formula  symmetry  experiment  theory  result
NaNpTaO₆  #163  -  r²SCAN+U  ΔE_hull 92 meV atom⁻¹; crystallographic density Dx 6.92 g/cm^3
Cd₂ZnSnF₈  #65  -  r²SCAN  ΔE_hull 74 meV atom⁻¹; cohesive energy (E_coh) 3.58 eV atom⁻¹; crystallographic density Dx 5.18 g/cm^3; ΔEf with SOC -2.417 eV atom⁻¹
MnAl2Po4  I-42m  -  r²SCAN+rVV10  ΔE_hull 10 meV atom⁻¹; cohesive energy (E_coh) 3.23 eV atom⁻¹; crystallographic density Dx 6.60 g/cm^3; ΔEf with SOC -0.154 eV atom⁻¹
calcium chromite  #227  CaCr2O4 (phase not stated): density = 4.8 g/cm³ (pycnometry)  r²SCAN+U  ΔE_hull 67 meV atom⁻¹; crystallographic density Dx 4.21 g/cm^3
calcium thioaluminate  #66  -  r²SCAN  ΔE_hull 14 meV atom⁻¹; cohesive energy (E_coh) 4.64 eV atom⁻¹; crystallographic density Dx 2.40 g/cm^3
NaLi₂CeI₆  #146  -  r²SCAN+U  ΔE_hull 27 meV atom⁻¹; crystallographic density Dx 4.22 g/cm^3
As₂Se₂S  #160  -  r²SCAN+rVV10  ΔE_hull 79 meV atom⁻¹; cohesive energy (E_coh) 3.00 eV atom⁻¹; crystallographic density Dx 5.10 g/cm^3
SbSCl  Pnma  -  r²SCAN+rVV10  ΔE_hull 0.0 meV atom⁻¹; cohesive energy (E_coh) 3.08 eV atom⁻¹; crystallographic density Dx 4.15 g/cm^3; ΔEf with SOC -0.675 eV atom⁻¹